r2SCAN meta-GGA run on crystalline Ta3MoN4 on a hafnium oxide substrate, with 2 interfacial O atoms per nm² (remark: a learned potential made the glass; this method failed its lab check) finished: gate electrode EWF = 4.022 eV
r2SCAN meta-GGA run on iron on a zirconia substrate (remark: a learned potential made the glass; this method failed a lab check: effective work function on HfO₂) finished: gate electrode EWF = 4.28 eV
r2SCAN meta-GGA run on crystalline Ta3HfN4 on a hafnium oxide substrate, with 4.5 interfacial O atoms per nm² (remark: a learned potential made the glass; this method failed its lab check) finished: gate electrode EWF = 4.263 eV
r2SCAN meta-GGA run on Nb3Mn on amorphous HfO2 (remark: a learned potential made the glass; this method failed a lab check: effective work function on HfO₂) finished: gate electrode EWF = 3.779 eV
r2SCAN meta-GGA run on TiTl on an alumina substrate (remark: a learned potential made the glass; this method failed a lab check: effective work function on HfO₂) finished: gate electrode EWF = 3.90 eV
r2SCAN meta-GGA run on largely disordered LuTi on a hafnium oxide substrate (remark: a learned potential made the glass; this method failed its lab check) finished: gate electrode EWF = 3.393 eV
r2SCAN meta-GGA run on Lu3Hf on a silica substrate (remark: a learned potential made the glass) finished: gate electrode EWF = 3.317 eV, vacuum WF of the gate electrode with the dielectric removed = 2.928 eV, work per unit area to separate the interface without relaxation = 3.285 J m⁻²
r2SCAN meta-GGA run on crystalline AgTc on amorphous HfO2 (remark: a learned potential made the glass; this method failed its lab check) finished: gate electrode EWF = 4.168 eV
r2SCAN meta-GGA run on largely disordered Au3Lu on a hafnium oxide substrate, with 4.5 interfacial O atoms per nm² (remark: a learned potential made the glass; this method failed its lab check) finished: gate electrode EWF = 4.764 eV
r2SCAN meta-GGA run on NbY on a zirconia substrate (remark: a learned potential made the glass; this method failed a lab check: effective work function on HfO₂) finished: gate electrode EWF = 3.608 eV
r2SCAN meta-GGA run on crystalline technetium on an alumina substrate, with 7 interfacial O atoms per nm² (remark: a learned potential made the glass; this method failed its lab check) finished: gate electrode EWF = 5.602 eV